r²SCAN on a learned potential's paths predicts that Ga migration by the vacancy mechanism in LiGa [Fd-3m] (path: the easiest) has a migration barrier of 1.06 eV. HSE06 gives Brᵢ diffusion in Y₃Al₅O₁₂ (YAG) [Ia3̄d] (garnet, -1 charge state) (remark: In r2SCAN a form with the displaced host atom further from the guest, or the host further rearranged, lies up to 0.9 eV below the lowest compact form) a migration barrier (in all three dimensions) of 1.13 eV. RPA+ on HSE06's orbitals predicts that Brᵢ diffusion in Si₃N₄ (silicon nitride) (β-phase, +1 charge state) (remark: this method missed its lab check) has a migration barrier (along [0 0 1]) of 0.31 eV. r²SCAN on a learned potential's paths gives Znᵢ diffusion in ordered ZnSe₀.₂₅S₀.₇₅ [P4̄3m] (ion charge: 2, path: the easiest) a migration barrier of 0.52 eV. r²SCAN on a learned potential's paths gives Mg migration by the interstitial mechanism in MgHfO3 [R3c] (charge: 2, path: the easiest) a migration barrier of 2.02 eV. RPA+ on HSE06's orbitals gives W migration by the vacancy mechanism in HfO2 (monoclinic, on Hf's site, paired with a vacancy of Hf, charge -2) (remark: The r2SCAN search in the smaller supercell gave a path whose top lies 0.2 eV above this path's highest saddle in that same cell; this method missed its lab check) a migration barrier (along [0 0 1]) of 3.50 eV. r²SCAN+rVV10 on a learned potential's paths gives Ga vacancy migration in ordered GaSb₀.₇₅As₀.₂₅ [P4̄3m] (ion charge: 3, path: the easiest) a migration barrier of 1.50 eV. r2SCAN gives Bᵢ diffusion in ZnS (zinc sulfide) [F4̄3m] (zinc-blende, +3 charge state) a migration barrier (in all three dimensions) of 1.17 eV. HSE06 predicts that Kᵢ diffusion in InP (indium phosphide) (+1 charge state) has a migration barrier (in all three dimensions) of 1.29 eV. r2SCAN predicts that diffusion of Rh-site Pt via Rh vacancies in Rh (rhodium) has a migration barrier (in all three dimensions) of 1.89 eV, a top of the highest hop in which the guest moves of 1.82 eV, an activation energy of diffusion of 3.58 eV, a vacancy formation energy of 1.81 eV and a solute-vacancy binding energy (positive if they attract) of 0.11 eV. r2SCAN predicts that Bᵢ diffusion in Ge (germanium) (+1 charge state) has a migration barrier (in all three dimensions) of 0.54 eV. HSE06 gives Sc migration by the vacancy mechanism in TiO2 [I41/amd] (anatase, on Ti's site, paired with a vacancy of Ti, charge -5) (remark: The guest and the vacancy have formal charges of one sign, so they may repel, and be kept together only by the definition) a migration barrier (within the (1 0 -1) plane) of 2.42 eV and a top of the highest hop in which the guest moves of 2.42 eV. HSE06 predicts that Bᵢ diffusion in GeO₂ (germanium dioxide) [P3₁21] (α-quartz, +3 charge state) (remark: r2SCAN's barrier changed by +0.32 eV from the smaller supercell to the larger, so it may not be converged in the cell's size) has a migration barrier (along [0 0 1]) of 0.82 eV. HSE06 on a learned potential's paths gives Mg migration by the vacancy mechanism in Mg2Mo3O8 [P63mc] (charge: 2, path: the easiest) a migration barrier of 1.11 eV. r²SCAN on a learned potential's paths gives Srᵢ diffusion in Sr₅NbN₅ [Pbcm] (ion charge: 2, path: the easiest) a migration barrier of 0.13 eV. RPA+ on HSE06's orbitals gives Mnᵢ diffusion in GaP (gallium phosphide) (neutral, unpaired electrons: 3) a migration barrier (in all three dimensions) of 0.63 eV. RPA+ on r²SCAN's orbitals predicts that Agᵢ diffusion in HfSiO₄ (hafnium silicate) (zircon-type, +1 charge state) (remark: this method missed its lab check) has a migration barrier (along [0 0 1]) of 0.03 eV. r²SCAN on a learned potential's paths predicts that Al vacancy migration in Al₅C₃N [P6₃mc] (ion charge: 3, path: the easiest) has a migration barrier of 1.63 eV. HSE06 gives Auᵢ diffusion in YOF (yttrium oxyfluoride) [R3̄m] (rhombohedral, +1 charge state) a migration barrier (within the (0 0 1) plane) of 1.73 eV. r2SCAN gives H migration by the interstitial mechanism in C [Fd-3m] (diamond-cubic, charge +1) a migration barrier (in all three dimensions) of 0.21 eV. RPA+ on r²SCAN's orbitals gives Siᵢ diffusion in AlAs (aluminum arsenide) (+2 charge state) (remark: At the highest saddle the closed shell isn't the lowest electronic state; r2SCAN's gap at that k-point is only 0.27 eV in one structure, and the RPA is unsure at small gaps) a migration barrier (in all three dimensions) of 1.40 eV. r2SCAN gives Beᵢ diffusion in ordered Si₀.₅Ge₀.₅ (ordered zinc-blende, +2 charge state) a migration barrier (in all three dimensions) of 0.08 eV. RPA+ on HSE06's orbitals gives Heᵢ diffusion in BN (boron nitride) (zinc-blende, neutral) (remark: this method missed its lab check) a migration barrier (in all three dimensions) of 2.40 eV. HSE06 predicts that Ge migration by the interstitial mechanism in SnO [P4/nmm] (tetragonal, charge +2) has a migration barrier (within the (0 0 1) plane) of 0.79 eV.